Computed values

PET-MAD-S 1.6 (machine-learned potential) gives RuAl3 [P63/mmc] a unit cell volume (8 atoms) of 121.6 Å³.
HISS gives CePdAs [P63/mmc] a cell volume of 130.5 Å³ and a number of formula units Z of 2.
r²SCAN predicts that Sr6Si2NH [I4/m] has a volume of the unit cell (Z = 2) of 539.4 Å³.
GGA-PBEsol gives La6SbBi5 [C2/m] a cell volume V (24 atoms) of 837.8 Å³.
PET-OMat-S (machine-learned potential) gives Ta2SnTe4 [Imm2] a conventional cell volume of 409.3 Å³ and a number of formula units Z of 2.
PET-OMat-S (machine-learned potential) predicts that Sr2MgAl3 [Cm] has a cell volume V of 322.5 Å³ and a number of atoms in the cell of 12.
AM05 gives PbBr2 [P42/mnm] a unit-cell volume (6 atoms) of 232.6 Å³.
optB88-vdW predicts that ScAuHg [P4/mmm] has a unit cell volume (Z = 2) of 117.8 Å³.